Q: What does HSE06 give for K2CdSnTeSeS2 (No. 8)?
A: The magnetic moment per formula unit is 0.00 μB.